First-principles data

We ran GGA-PBEsol on rhombohedral Sc3Ti2N4 (scandium titanium nitride) (R-3m) and found that its cell volume (hexagonal axes, Z = 3) is 311.8 Å³.

When tetragonal BaMg2GaGe (barium magnesium gallium germanide) (I4mm) is calculated with r²SCAN, the cell volume is 252.1 Å³, the number of atoms in the cell is 10 and the volume per atom is 25.21 Å³.

When MgHgTe2 (C2/m) is calculated with GGA-PBEsol, the cell volume is 230.0 Å³ and the number of formula units Z is 2.

When tetragonal Sc2ZrAl intermetallic (P4/mmm) is calculated with r²SCAN, the cell volume is 86.88 Å³, the number of atoms in the cell is 4 and the volume per atom is 21.72 Å³.

We ran r²SCAN on tetragonal VMo5B4 (vanadium molybdenum boride) (P4/m) and found that its cell volume is 110.8 Å³ and its number of formula units Z is 1.

We ran r²SCAN on cubic SrReF6 (strontium rhenium fluoride) (Fm-3m) and found that its cell volume (32 atoms) is 665.0 Å³.

When triclinic Cu3Co2W2O11 (copper cobalt tungsten oxide) (P-1) is calculated with r²SCAN+U, the cell volume is 228.2 Å³ and the number of atoms in the cell is 18.

When rhombohedral Sc2AsTe (R-3m) is calculated with r²SCAN, the cell volume (hexagonal axes) is 275.2 Å³, the number of atoms in the cell is 12 and the volume per atom is 22.93 Å³.

When orthorhombic CsPuSF2 (Cmcm) is calculated with r²SCAN, the cell volume is 493.2 Å³ and the number of atoms in the cell is 20.

When Ni (Fm-3m) is calculated with HSE06+D3, the cell volume (4 atoms) is 41.16 Å³ and the volume per atom is 10.29 Å³.

When orthorhombic Ca2Co2GeN (Immm) is calculated with r²SCAN, the cell volume (12 atoms) is 206.9 Å³.

When rhombohedral iron(III) fluoride is calculated with SevenNet-l3i5 (machine-learned potential), the cell volume (hexagonal axes) is 335.2 Å³ and the number of formula units Z is 6.